Calculated properties

TiOSe in P213 by r²SCAN+U -> unit cell volume (12 atoms) 172.4 Å³, volume per atom 14.37 Å³
Ba4CuZn in P4/mmm by HSE -> unit-cell volume (6 atoms) 259.6 Å³
intermetallic KIrCd₃ in Pm3̄m by GGA-PBE -> cell volume V (Z = 1) 147.7 Å³, volume per atom 29.53 Å³
LaAu2GeSb in P4/nmm by vdW-DF3-opt1 -> unit-cell volume (Z = 2) 228.6 Å³, volume per atom 22.86 Å³
Sn₃SSe₃Te₂ in P3m1 by rVV10 -> volume of the unit cell (Z = 1) 253.9 Å³
intermetallic CuZn₈ in I4/mmm by r²SCAN -> unit cell volume 248.0 Å³, number of formula units Z 2
perovskite InBiO₃ in Pna2₁ by r²SCAN -> conventional cell volume 283.0 Å³, number of atoms in the cell 20
lead zinc tungsten oxide (Pb₂ZnWO₆) in I4/m by MACE-MPA-0 (machine-learned potential) -> volume of the conventional unit cell (20 atoms) 267.4 Å³, volume per atom 13.37 Å³
nickel silicide (NiSi₂) in P3̄m1 by MACE-MPA-0 (machine-learned potential) -> cell volume V 38.38 Å³, number of formula units Z 1
H6NiO3F3 in R3m by PET-OMat-S (machine-learned potential) -> conventional cell volume (hexagonal axes, Z = 3) 341.6 Å³
calcium magnesium titanium oxide (CaMgTi₄O₈) in Amm2 by HSE -> volume of the unit cell 286.3 Å³, number of formula units Z 2
InCuGeSe₄ in I4̄ by SevenNet-0+D3(BJ) (machine-learned potential) -> volume of the unit cell 347.3 Å³, number of atoms in the cell 14
aluminum antimonide (AlSb) in Cmcm by PET-OMat-S (machine-learned potential) -> unit-cell volume 197.4 Å³, number of atoms in the cell 8
wurtzite-stannite CdCu₂GeS₄ in Pmn2₁ by PET-OMat-S (machine-learned potential) -> volume of the unit cell 324.6 Å³, number of formula units Z 2
Y4Se3S in Pm-3m by revTPSS -> volume of the unit cell 184.0 Å³, number of formula units Z 1
B₃AlAsSb₃ in R3m by TM -> unit-cell volume (hexagonal axes, 24 atoms) 454.0 Å³, volume per atom 18.92 Å³
intermetallic Fe₃Co₄Ga in P4/mmm by MACE-MPA-0 (machine-learned potential) -> unit cell volume (8 atoms) 94.12 Å³, volume per atom 11.77 Å³
scandium gallium bromide (ScGaBr₆) in P312 by r²SCAN+D4 -> unit cell volume 237.7 Å³, number of atoms in the cell 8
Y2Mn3Ga in R-3m by r²SCAN -> volume of the conventional unit cell (hexagonal axes) 358.9 Å³, number of atoms in the cell 18, volume per atom 19.94 Å³
lanthanum gallium oxide (La₄Ga₂O) in I4/mmm by r²SCAN -> unit cell volume 389.4 Å³, number of atoms in the cell 14
magnesium zinc rhodium oxide (MgZnRh₄O₈) in F4̄3m by LDA -> volume of the unit cell (56 atoms) 601.2 Å³, volume per atom 10.74 Å³
palladium iridium silicide (PdIr₇Si₄) in I4̄2m by mBEEF -> volume of the unit cell 344.5 Å³, number of atoms in the cell 24
intermetallic Hf₂Sn in P6₃/mmc by r²SCAN -> conventional cell volume 127.9 Å³, number of atoms in the cell 6, volume per atom 21.32 Å³
Sc2TcRu in Fm-3m by r²SCAN -> volume of the unit cell (Z = 4) 265.3 Å³
Zr4CdGa in I422 by HSEsol+SOC -> unit-cell volume 250.2 Å³, number of formula units Z 2
Ba3SrTaNbO9 in P3m1 by BEEF-vdW -> volume of the conventional unit cell (15 atoms) 243.5 Å³
scandium hafnium niobium carbide (ScHfNb₂C₄) in P2/m by r²SCAN -> cell volume 94.16 Å³, number of formula units Z 1, volume per atom 11.77 Å³
intermetallic Ag₅Al in P3̄m1 by r²SCAN -> unit cell volume (Z = 1) 101.8 Å³
Au5Cu in P-62m by GGA-PBEsol -> volume of the conventional unit cell (Z = 1) 97.00 Å³, volume per atom 16.17 Å³
GaTeCl in Pnnm by r²SCAN -> unit-cell volume (Z = 4) 360.1 Å³, volume per atom 30.01 Å³
calcium niobium boride (CaNbB₄) in P6/mmm by AM05 -> volume of the unit cell 61.76 Å³, number of atoms in the cell 6
intermetallic IrPd₃ in P3̄m1 by PET-OMat-S (machine-learned potential) -> cell volume V 60.16 Å³, number of atoms in the cell 4